{"compound": "trigonal Ta2TiSi3C6", "space_group": "P3m1", "method": "HISS", "unit cell volume [Å³]": 142.5, "number of formula units Z": 1}
{"compound": "ZnAs2O4", "space_group": "P42/mbc", "method": "r2SCAN", "cell volume V [Å³]": 399.6, "number of atoms in the cell": 28, "volume per atom [Å³]": 14.27}
{"compound": "TlTaO4", "space_group": "Cmc21", "method": "MACE-MPA-0 (machine-learned potential)", "volume of the unit cell (Z = 4) [Å³]": 348.4}
{"compound": "Mg2Cu2In", "space_group": "C2/m", "method": "r2SCAN", "unit-cell volume [Å³]": 175.7, "number of formula units Z": 2}
{"compound": "orthorhombic Pt15RuSe16", "space_group": "Fmmm", "method": "r2SCAN", "unit-cell volume [Å³]": 2780, "number of atoms in the cell": 128}
{"compound": "L10 PtHg", "method": "PBE+D3", "conventional cell volume (2 atoms) [Å³]": 34.80, "volume per atom [Å³]": 17.40}
{"compound": "tetragonal Ba2ZrGeO6", "space_group": "P4/mmm", "method": "rigid-ion Morse (force field)", "unit cell volume (10 atoms) [Å³]": 133.3, "volume per atom [Å³]": 13.33}
{"compound": "orthorhombic In3Al2As5", "space_group": "Imm2", "method": "MACE-MPA-0 (machine-learned potential)", "volume of the unit cell [Å³]": 538.7, "number of formula units Z": 2}
{"compound": "rhombohedral AgRhS2", "space_group": "R3m", "method": "r2SCAN", "unit-cell volume (hexagonal axes, 12 atoms) [Å³]": 217.9}
{"compound": "CrTiN2", "space_group": "P4/mmm", "method": "PBE", "unit cell volume [Å³]": 37.05, "number of formula units Z": 1}
{"compound": "orthorhombic CsAuTe", "space_group": "Pmma", "method": "r2SCAN+rVV10", "volume of the conventional unit cell [Å³]": 234.3, "number of atoms in the cell": 6, "volume per atom [Å³]": 39.05}
{"compound": "monoclinic Tl2Mn3O8", "space_group": "C2/m", "method": "r2SCAN+U", "cell volume V (26 atoms) [Å³]": 314.6}
{"compound": "orthorhombic Mo3WN2", "space_group": "Pmm2", "method": "PET-OMat-S (machine-learned potential)", "unit cell volume [Å³]": 72.76, "number of atoms in the cell": 6}
{"compound": "Pb6C5Ge", "space_group": "P3m1", "method": "r2SCAN+rVV10", "volume of the unit cell [Å³]": 246.5, "number of formula units Z": 1}
{"compound": "GeAs2S2Te2", "space_group": "I-4m2", "method": "PBE", "cell volume [Å³]": 337.8, "number of formula units Z": 2, "volume per atom [Å³]": 24.13}
{"compound": "hexagonal BaAu3Ni2", "space_group": "P6/mmm", "method": "PBEsol", "unit-cell volume [Å³]": 111.0, "number of formula units Z": 1}
{"compound": "La2YBiTe2", "space_group": "Imm2", "method": "HSE06", "cell volume [Å³]": 395.7, "number of formula units Z": 2}
{"compound": "Mn2FeGa", "space_group": "F-43m", "method": "HSE12", "remark": "doubtful", "unit cell volume [Å³]": 249.8, "number of atoms in the cell": 16}
{"compound": "CsZnInF6", "space_group": "P312", "method": "LDA", "unit cell volume [Å³]": 163.4, "number of formula units Z": 1, "volume per atom [Å³]": 18.16}
{"compound": "monoclinic Ba2Y2O5", "space_group": "C2/m", "method": "r2SCAN", "unit cell volume [Å³]": 312.7, "number of formula units Z": 2}
{"compound": "monoclinic MgPt2Ni", "space_group": "C2/m", "method": "HSE06", "remark": "doubtful", "conventional cell volume (Z = 2) [Å³]": 115.3}
{"compound": "rhombohedral Pb3SnSeTe3", "space_group": "R3m", "method": "PBEsol", "unit-cell volume (hexagonal axes, 24 atoms) [Å³]": 756.4, "volume per atom [Å³]": 31.52}
{"compound": "monoclinic Sr2AlS3", "space_group": "P2", "method": "r2SCAN", "cell volume V [Å³]": 1909, "number of atoms in the cell": 72}
{"compound": "orthorhombic Sn2Ge5Si", "space_group": "Fmm2", "method": "LDA", "volume of the conventional unit cell [Å³]": 796.1, "number of formula units Z": 4}